| crystal | symmetry | functional | remark | result |
|---|---|---|---|---|
| Ba2 Co2 La1 O8 Ta1 | P2/m | r2SCAN+U | - | cell volume V 192.2 Å³; number of formula units Z 1 |
| Bi1 Cs2 In7 | P-4m2 | DFT (r2SCAN) | - | cell volume V 338.0 Å³; number of atoms in the cell 10 |
| Ag9 Au1 Bi1 In1 | Amm2 | PET-MAD-S 1.6 (machine-learned potential) | - | cell volume V (24 atoms) 451.1 Å³; volume per atom 18.79 Å³ |
| Cr1 Rh10 V1 | Cm | hybrid DFT (HSE06) | - | cell volume V (24 atoms) 316.3 Å³; volume per atom 13.18 Å³ |
| Ca1 Ir1 O6 Sr2 | I4/m | DFT (r2SCAN) | - | cell volume V (Z = 2) 274.6 Å³ |
| Al2 Ga1 In1 O6 | R3 | DFT (LDA) | - | cell volume V (hexagonal axes) 284.5 Å³; number of formula units Z 3 |
| Al3 Co2 Ir4 Ni2 Sc5 | Pm | SevenNet-0 (machine-learned potential) | - | cell volume V (Z = 1) 240.2 Å³ |
| C1 Pb1 Si1 Sn1 | R3m | DFT (LDA) | - | cell volume V (hexagonal axes, 12 atoms) 250.0 Å³ |
| cotunnite-type SrH2 | Pnma | DFT (r2SCAN) | - | cell volume V (Z = 4) 178.1 Å³; volume per atom 14.84 Å³ |
| Cu2 Ni1 Si1 | I4/mmm | DFT-PBEsol | - | cell volume V (Z = 2) 88.48 Å³ |
| Au1 Cd1 Y4 Zn2 | Pmm2 | MACE-MPA-0 (machine-learned potential) | - | cell volume V (8 atoms) 191.8 Å³; volume per atom 23.98 Å³ |
| SiSn | F-43m | SevenNet-0 (machine-learned potential) | - | cell volume V (8 atoms) 221.7 Å³; volume per atom 27.72 Å³ |
| Pb1 S6 Sr5 | P-31m | GAM | - | cell volume V 344.4 Å³; number of formula units Z 1 |
| fluorite-type SnO2 | - | DFT (LDA) | - | cell volume V 128.6 Å³; number of formula units Z 4; volume per atom 10.72 Å³ |
| Pb1 S1 Se1 Sn1 | R3m | DFT (r2SCAN) | - | cell volume V (hexagonal axes, Z = 3) 321.1 Å³ |
| ordered In0.5Ga0.5P0.5Sb0.5 | P21/m | DFT (r2SCAN) | - | cell volume V (8 atoms) 186.4 Å³ |
| Ga5 In1 P2 Sb4 | P3m1 | DFT (r2SCAN) | - | cell volume V 322.5 Å³; number of formula units Z 1; volume per atom 26.88 Å³ |
| Li4 Mg1 Mn1 N4 | Pmmn | r2SCANh | - | cell volume V 201.2 Å³; number of atoms in the cell 20 |
| Ag3 Te4 V1 | P-43m | DFT-PBEsol | - | cell volume V 246.9 Å³; number of atoms in the cell 8 |
| CH3Br | P21/c | PET-OMat-S+D3(BJ) (machine-learned potential) | - | cell volume V (Z = 4) 274.4 Å³ |
| MgHg2MnTe4 | P-4m2 | HISS | not the ground state | cell volume V (Z = 1) 271.0 Å³ |
| As2 Au2 Ba3 | Immm | DFT-PBE | - | cell volume V 437.5 Å³; number of atoms in the cell 14 |
| Ru3 Te5 | C2/c | r2SCAN+rVV10 | - | cell volume V (32 atoms) 720.3 Å³ |
| Cs1 I3 Li1 Tl1 | Cmcm | r2SCAN+rVV10 | - | cell volume V 1017 Å³; number of atoms in the cell 24 |
| La2 Mn2 O3 S2 | I4/mmm | PET-OMat-S (machine-learned potential) | - | cell volume V (18 atoms) 314.7 Å³; volume per atom 17.48 Å³ |
| Rb2K3InI6 | C2/m | r2SCAN+rVV10 | - | cell volume V (24 atoms) 1070 Å³; volume per atom 44.59 Å³ |
| Pt4 S5 Se5 Zr1 | Cm | r2SCAN+D3(BJ)-ATM | - | cell volume V 643.9 Å³; number of atoms in the cell 30 |
| As1 Ca1 Pd1 | Amm2 | DFT-PBEsol | - | cell volume V (6 atoms) 124.6 Å³ |
| Al4As3N | Pm-3m | DFT-PBEsol | - | cell volume V (Z = 1) 127.9 Å³ |
| O12 Pa3 Sb1 Tl4 | Im-3m | DFT (r2SCAN) | - | cell volume V (40 atoms) 633.2 Å³; volume per atom 15.83 Å³ |
| N3 Y1 Zr2 | I4/mmm | r2SCAN-L | - | cell volume V (Z = 2) 153.7 Å³ |
| pyrochlore La2Hf2O7 | Fd-3m | DFT (r2SCAN) | - | cell volume V (Z = 8) 1250 Å³ |